Simulation summary

[PBEsol] LiTiPtIn (F-43m): conventional cell volume = 248.2 Å³, number of formula units Z = 4